| compound | symmetry | case | method | E$_{form}$ [eV] |
|---|---|---|---|---|
| VNiSi | F$\bar{4}$3m, cubic | neutral Ni-on-vanadium antisite defect (Ni$_{\mathrm{V}}$), 24-atom supercell, referenced to the pure elements | MACE-MPA-0 (machine-learned potential) | 0.6 |